{"formula": "Ir2MgPa2", "sg": "P4/mbm, #127", "xc": "DFT-r2SCAN", "reflectivity (450 nm) [%]": 50, "reflectivity (550 nm) [%]": 56, "reflectivity (633 nm) [%]": 55, "reflectivity (650 nm) [%]": 56}
{"formula": "MnBa2Si2O7", "sg": "C2/c, #15", "xc": "r2SCAN+U", "bulk modulus [GPa]": 78}